Task: estimate the DFT-r2SCAN result for Ag2ZnAl3 (P4/mmm).
Answer: computed electronic band gap 0.00 eV

Q: What does M06-SX give for Zn2KRbSb2 (P-3m1)?
A: The computed electronic band gap is 1.18 eV.

Q: What does optB88-vdW give for LiCsSO4 (Pnma)?
A: The computed electronic band gap is 5.41 eV.

Task: estimate the DFT-r2SCAN result for Ag2B (P63/mmc).
Answer: computed electronic band gap 0.00 eV